Calculations on La<sub>4</sub>AgPdSn<sub>8</sub> (Cm, monoclinic) with DFT (r2SCAN) yield a density of 7.348 g/cm³, a mean distance to the nearest neighbour of 2.897 Å, a lattice constant a of 9.089 Å, a lattice constant b of 9.025 Å, a lattice constant c of 9.743 Å and a β of the conventional cell of 103.5 °.
Calculations on MgScSbO<sub>5</sub> (P4<sub>2</sub>/mmc, tetragonal) with r²SCAN+rVV10 yield a density of 4.74 g/cm³, an energy above competing phases of 307 meV/atom and a cohesive energy of 5.32 eV/atom.
Calculations on NbNiB<sub>2</sub> (Pnma, orthorhombic) with DFT (r2SCAN) yield a density of 7.52 g/cm³, an energy above competing phases of -34 meV/atom, a cohesive energy of 6.54 eV/atom and a states at Fermi level of 0.23 per eV per atom.
With r²SCAN+rVV10, we obtain for In<sub>0.84</sub>Sn<sub>0.06</sub>Ga<sub>0.05</sub>Zn<sub>0.05</sub>O<sub>1.505</sub> glass (remark: a learned potential made the glass) a density of 6.77 g/cm³.